Computed values

LiSr2NTe [P4/mmm] was studied in HSE, where its calculated direct band gap equals 0.96 eV, its calculated band gap with SOC equals 0.92 eV and its calculated direct band gap with SOC equals 0.92 eV.
Within r2SCAN+rVV10, YbBr2 [No. 60] is found to have a m_e* along c of 0.30 m_0, a conduction-band effective mass along b of 0.30 m_0 and a m_e* along a of 0.32 m_0.
Within r²SCAN, kyanite (Al2SiO5) (temperature: 300) is found to have a max. principal κ_L (300 K, BTE, r2SCAN) of 26.76 W m-1 K-1, a Tr(κ_L)/3 of the isotopically pure material at 300 K (BTE, r2SCAN functional) of 23.37 W m-1 K-1, a Γ_4ph/Γ_total of heat-carrying phonons at 300 K (r2SCAN, BTE) of 2.1 %, a phonon mean free path at 50% cumulative lattice thermal conductivity at 300 K (BTE, r2SCAN) of 86.8 nm, a lattice thermal conductivity κ_a at 300 K from r2SCAN BTE calculations of 21.55 W m-1 K-1 and a κ_ph(300 K) parallel to b from the Peierls–Boltzmann equation at the r²SCAN level of 24.19 W m-1 K-1. Measurements on Al2SiO5 (P-1) find a thermal conductivity of 14.18 W/(m K) (kyanite, 295 K).
Within r²SCAN, NbNpCsO6 [No. 74] is found to have a convex hull distance ΔE_hull of 0.0 meV atom⁻¹, an E_coh of 6.06 eV per atom, a density of 5.99 g/cm³ and a heat of formation with spin-orbit effects included of -2.923 eV per atom.
Pnma MoO3(100) on R-3m Bi2Te3(0001) was studied in r2SCAN+rVV10, where its work of separation equals 0.26 J/m², its shortest interatomic distance across the interface equals 3.28 Å and its interface dipole potential equals 1.63 eV.
Within r2SCAN+U, Mn2CdO4 [No. 141] is found to have a high-frequency edge of the phonon DOS of 677 cm⁻¹, a highest zone-center longitudinal optical phonon frequency of 669 cm⁻¹, a mean phonon frequency of 345 cm⁻¹, a first-moment Debye temperature of 662 K, a widest phononic band gap of 0 cm⁻¹ and a zero-point energy of 64.1 meV atom⁻¹.
Within r²SCAN, AuRuHf2 [No. 123] is found to have a density of states at the Fermi energy of 0.61 per eV per atom.
Within r²SCAN, Al3Au8CoTi4 [No. 123] (at 8 GPa) is found to have a magnetization M of 0.4 μB per atom.
The (10-11) facet of ScGaB2O6 [No. 148] (outermost layer half a layer of Ga, subsurface O) was studied in r²SCAN, where its outward shift δz of outer Ga atoms with respect to mid-slab equals -0.29 Å.
ordered Ta1.5Nb0.5Mn [No. 42] was studied in PBEsol+DMFT, where its largest long-lived d-shell local moment in the paramagnetic state equals 0.540 Bohr magnetons, its max. d-shell μ_inst equals 2.051 Bohr magnetons and its quasiparticle mass enhancement factor m*/m_b equals 1.316.
amorphous Si1O1.71N0.19 on 4H-SiC was studied in dielectric-dependent PBE0 (remark: a learned potential made the glass), where its calculated E_g of the dielectric equals 8.55 eV.
Within r2SCAN+rVV10 with HSE06 band edges, an arsenic vacancy (VAs) in BaAsSe3 [No. 14] (in the growth regime where the defect forms most readily) (remark: further charges may be stable) is found to have a defect formation energy at mid-gap of 1.08 eV.
Zn3FrF9 [No. 191] was studied in r²SCAN, where its Zn 3d PDOS at E_F (states/eV/Zn atom) equals 0.50 and its F 2p PDOS at E_F (states/eV/F atom) equals 0.36.
Within r²SCAN, GaFe4Mn [No. 156] is found to have a magnetization M of 2.1 μB per atom.
Within LDA, Al2NiMo [No. 225] ((001) plane strained biaxially by +3%, remaining dimensions unchanged) (remark: without LO-TO splitting) is found to have a highest optical phonon frequency at Γ of 306 cm⁻¹.
Pt3RhGe4 [No. 6] was studied in r²SCAN, where its optical absorption per unit volume of a small spherical particle in water between 400 and 700 nm equals 11 μm²/μm³ and its optical absorption per unit volume of a small spherical particle in water between 700 and 1350 nm equals 4.6 μm²/μm³.
Ga3CuAs2Te2 [No. 115] was studied in r²SCAN, where its formation energy from the elements equals -0.4 eV per atom.
Within r²SCAN, In7Mg12La2 [No. 147] is found to have an average volume per atom of 25 Å3/atom.
Within r2SCAN + SOC, C5H3Ag2N2O5V [P-1] is found to have a r²SCAN energy gap with spin-orbit interaction of 1.70 eV.
P63/mmc Ho(0001) on P63mc AlN(0001)A was studied in r2SCAN+rVV10 (remark: this method failed a lab check: work of separation), where its work of separation equals 3.52 J/m².
Within DD-RSH-CAM, a tungsten-on-tantalum substitution (WTa) in Ta2MgO6 [No. 60] is found to have a transition level ε(2−/3−) measured from the VBM of 6.38 eV and a transition level ε(2−/3−) measured down from the CBM of 0.75 eV.
Within HSE, AlAgK2As2 [No. 72] is found to have a calculated energy gap of 1.5 eV.
Within r²SCAN, the (100) facet of rock-salt TaC [No. 225] (slab: large) is found to have a DFT-r2SCAN adsorption energy of atomic fluorine of -1.67 eV.
CoFeMg2Ge2 [No. 72] was studied in r²SCAN, where its elastic constant C44 equals 47.1 GPa, its elastic constant C55 equals 50.5 GPa and its elastic constant C66 equals 45.2 GPa.